{"compound": "trigonal ZnLa6Ge2S14", "space_group": "P3, #143", "method": "r²SCAN", "αe": 2.29, "electron-polaron binding energy Eb [meV]": 66, "effective mass of the electron polaron [mₑ]": 1.5, "valence-band Fröhlich constant": 2.09, "hole polaron binding energy [meV]": 62, "hole polaron effective mass [mₑ]": 1.4}
{"compound": "AgMgRhF6", "space_group": "P-31c", "method": "r²SCAN", "αe": 8.10, "valence-band Fröhlich constant": 7.47, "effective LO phonon energy ħω_LO [meV]": 38}
{"compound": "monoclinic NbSeCl3", "space_group": "P2/c, #13", "method": "r²SCAN+rVV10 and r²SCAN", "αe": 1.90, "electron-polaron binding energy Eb [meV]": 51, "effective mass of the electron polaron [mₑ]": 2.4, "valence-band Fröhlich constant": 1.88, "hole polaron binding energy [meV]": 51, "hole polaron effective mass [mₑ]": 2.5}
{"compound": "monoclinic SnLi2S3", "space_group": "C2/c, #15", "method": "r²SCAN", "αe": 2.18, "electron-polaron binding energy Eb [meV]": 95, "effective mass of the electron polaron [mₑ]": 1.6, "effective LO phonon energy ħω_LO [meV]": 43}
{"compound": "rhombohedral Sn2Rb2O3", "space_group": "R-3m, #166", "method": "r²SCAN", "αe": 1.49, "electron-polaron binding energy Eb [meV]": 59, "effective mass of the electron polaron [mₑ]": 0.61, "valence-band Fröhlich constant": 1.16, "hole polaron binding energy [meV]": 46, "hole polaron effective mass [mₑ]": 0.31}
{"compound": "rhombohedral BaMgSe2O8", "space_group": "R-3, #148", "method": "r²SCAN", "αe": 3.22, "electron-polaron binding energy Eb [meV]": 140, "effective mass of the electron polaron [mₑ]": 1.1, "valence-band Fröhlich constant": 9.29, "effective LO phonon energy ħω_LO [meV]": 41}
{"compound": "monoclinic YLuO3", "space_group": "C2, #5", "method": "r²SCAN", "αe": 1.81, "electron-polaron binding energy Eb [meV]": 132, "effective mass of the electron polaron [mₑ]": 0.70, "valence-band Fröhlich constant": 5.82, "effective LO phonon energy ħω_LO [meV]": 71}
{"compound": "monoclinic Zn3CaO4", "space_group": "Cm, #8", "method": "r²SCAN", "αe": 1.03, "electron-polaron binding energy Eb [meV]": 69, "effective mass of the electron polaron [mₑ]": 0.31, "valence-band Fröhlich constant": 3.53, "hole polaron binding energy [meV]": 245, "effective LO phonon energy ħω_LO [meV]": 66}
{"compound": "orthorhombic In2BaTe4", "space_group": "Cccm, #66", "method": "r²SCAN+rVV10 and r²SCAN", "αe": 0.668, "electron-polaron binding energy Eb [meV]": 12, "effective mass of the electron polaron [mₑ]": 0.31, "effective LO phonon energy ħω_LO [meV]": 18}
{"compound": "monoclinic SrSiN2", "space_group": "P2_1/c, #14", "method": "r²SCAN", "αe": 1.77, "electron-polaron binding energy Eb [meV]": 98, "effective mass of the electron polaron [mₑ]": 0.63, "valence-band Fröhlich constant": 3.12, "hole polaron binding energy [meV]": 172, "hole polaron effective mass [mₑ]": 2.6}
{"compound": "orthorhombic VMg2N3", "space_group": "Cmc2_1, #36", "method": "r²SCAN", "αe": 1.37, "electron-polaron binding energy Eb [meV]": 127, "effective mass of the electron polaron [mₑ]": 1.8, "valence-band Fröhlich constant": 1.71, "hole polaron binding energy [meV]": 159, "hole polaron effective mass [mₑ]": 3.0}
{"compound": "SbF4", "space_group": "P21/c", "method": "r²SCAN+rVV10 and r²SCAN", "αe": 7.83, "valence-band Fröhlich constant": 13.3, "effective LO phonon energy ħω_LO [meV]": 34}
{"compound": "tetragonal CaHI", "space_group": "P4/nmm, #129", "method": "r²SCAN+rVV10 and r²SCAN", "αe": 1.58, "electron-polaron binding energy Eb [meV]": 68, "effective mass of the electron polaron [mₑ]": 0.69, "valence-band Fröhlich constant": 2.13, "hole polaron binding energy [meV]": 93, "hole polaron effective mass [mₑ]": 1.2}
{"compound": "Sn2TeSe6", "space_group": "C2/m", "method": "r²SCAN+rVV10 and r²SCAN", "αe": 0.825, "electron-polaron binding energy Eb [meV]": 17, "effective mass of the electron polaron [mₑ]": 0.41, "valence-band Fröhlich constant": 0.999, "hole polaron binding energy [meV]": 20, "hole polaron effective mass [mₑ]": 0.67}
{"compound": "Cu3VTe3S", "space_group": "R3m", "method": "r²SCAN", "αe": 0.217, "electron-polaron binding energy Eb [meV]": 4.2, "effective mass of the electron polaron [mₑ]": 1.7, "valence-band Fröhlich constant": 0.106, "hole polaron binding energy [meV]": 2.1, "hole polaron effective mass [mₑ]": 0.40}
{"compound": "alluaudite-type Na3In2P3O12", "method": "r²SCAN", "αe": 3.20, "electron-polaron binding energy Eb [meV]": 164, "effective mass of the electron polaron [mₑ]": 0.93, "effective LO phonon energy ħω_LO [meV]": 49}
{"compound": "Sr4Al6O12Se", "space_group": "I-43m", "method": "r²SCAN", "αe": 3.51, "electron-polaron binding energy Eb [meV]": 131, "effective mass of the electron polaron [mₑ]": 0.89, "effective LO phonon energy ħω_LO [meV]": 36}
{"compound": "hexagonal ZnNa6S4", "space_group": "P6_3mc, #186", "method": "r²SCAN", "αe": 1.64, "electron-polaron binding energy Eb [meV]": 59, "effective mass of the electron polaron [mₑ]": 0.41, "valence-band Fröhlich constant": 3.49, "hole polaron binding energy [meV]": 129, "effective LO phonon energy ħω_LO [meV]": 35}
{"compound": "monoclinic LiP", "space_group": "P2_1/c, #14", "method": "r²SCAN", "αe": 0.666, "electron-polaron binding energy Eb [meV]": 27, "effective mass of the electron polaron [mₑ]": 0.56, "valence-band Fröhlich constant": 0.763, "hole polaron binding energy [meV]": 30, "hole polaron effective mass [mₑ]": 0.68}
{"compound": "wurtzite GaAs", "space_group": "P6_3mc, #186", "method": "r²SCAN", "αe": 0.060, "electron-polaron binding energy Eb [meV]": 2.1, "effective mass of the electron polaron [mₑ]": 0.057, "valence-band Fröhlich constant": 0.158, "hole polaron binding energy [meV]": 5.6, "hole polaron effective mass [mₑ]": 0.51}
{"compound": "rhombohedral ZnCdSeS", "space_group": "R3m, #160", "method": "r²SCAN", "αe": 0.483, "electron-polaron binding energy Eb [meV]": 16, "effective mass of the electron polaron [mₑ]": 0.15, "valence-band Fröhlich constant": 1.07, "hole polaron binding energy [meV]": 35, "hole polaron effective mass [mₑ]": 0.90}
{"compound": "monoclinic C14H20Cl2N2Na2O7S2", "space_group": "C2, #5", "method": "r²SCAN+rVV10 and r²SCAN", "αe": 4.94, "electron-polaron binding energy Eb [meV]": 220, "effective LO phonon energy ħω_LO [meV]": 41}
{"compound": "tetragonal VMgAgO4", "space_group": "I-4, #82", "method": "r²SCAN", "αe": 4.33, "electron-polaron binding energy Eb [meV]": 221, "effective mass of the electron polaron [mₑ]": 7.7, "effective LO phonon energy ħω_LO [meV]": 48}
{"compound": "monoclinic Sr2Sb2O2Te3", "space_group": "C2/m, #12", "method": "r²SCAN+rVV10 and r²SCAN", "αe": 1.19, "electron-polaron binding energy Eb [meV]": 24, "effective mass of the electron polaron [mₑ]": 0.43, "valence-band Fröhlich constant": 0.867, "hole polaron binding energy [meV]": 17, "hole polaron effective mass [mₑ]": 0.28}